According to MACE-MPA-0 (machine-learned potential), WMo3 (space group Fm-3m) has a volume of the conventional unit cell of 252.2 Å³, a number of atoms in the cell of 16 and a volume per atom of 15.76 Å³. At the r2SCAN level, ZnNa$_{2}$GeO$_{4}$ (space group Pc) shows a volume of the conventional unit cell of 211.7 Å³ and a number of atoms in the cell of 16. According to r2SCAN+rVV10, alpha-titanium has a volume of the conventional unit cell (2 atoms) of 34.34 Å³. At the r2SCAN level, Co$_{3}$MgB$_{2}$ (space group P6/mmm) shows a volume of the conventional unit cell (Z = 1) of 59.46 Å³ and a volume per atom of 9.910 Å³. According to HSE06, GeSi$_{3}$ (space group P2/m) has a volume of the conventional unit cell of 165.8 Å³, a number of formula units Z of 2 and a volume per atom of 20.73 Å³. According to PBE, O3-ScNaO$_{2}$ (space group R-3m) has a volume of the conventional unit cell (hexagonal axes) of 143.5 Å³ and a number of atoms in the cell of 12. At the PBE+D3(BJ) level, Ga$_{2}$Se$_{2}$Te (space group R3m) shows a volume of the conventional unit cell (hexagonal axes) of 345.0 Å³ and a number of formula units Z of 3. According to r2SCAN, Rh$_{3}$Lu$_{3}$As$_{2}$ (space group P-62m) has a volume of the conventional unit cell of 147.8 Å³ and a number of formula units Z of 1. At the r2SCAN+U level, LiNi2CrO4 (space group Fmmm) shows a volume of the conventional unit cell (64 atoms) of 570.2 Å³. At the r2SCAN level, PbMg2SeTe2 (space group Cm) shows a volume of the conventional unit cell (12 atoms) of 416.8 Å³. At the r2SCAN level, PaLaO$_{4}$ (space group I4$_{1}$/amd) shows a volume of the conventional unit cell (24 atoms) of 336.7 Å³ and a volume per atom of 14.03 Å³. At the LDA level, HfLi$_{4}$S$_{4}$ (space group I-42m) shows a volume of the conventional unit cell (18 atoms) of 367.8 Å³ and a volume per atom of 20.44 Å³. At the HSE06 level, In$_{4}$BAsP$_{2}$Sb$_{2}$ (space group Cm) shows a volume of the conventional unit cell (Z = 2) of 520.7 Å³ and a volume per atom of 26.03 Å³. At the r2SCAN level, cubic potassium bismuthate (space group Pn-3) shows a volume of the conventional unit cell of 1012 Å³ and a number of atoms in the cell of 60. At the PBE+D3(BJ) level, BiSbSe2Te (space group R3m) shows a volume of the conventional unit cell (hexagonal axes, Z = 3) of 432.1 Å³ and a volume per atom of 28.81 Å³. According to PBEsol, OsPbPAs (space group P3m1) has a volume of the conventional unit cell (4 atoms) of 94.35 Å³.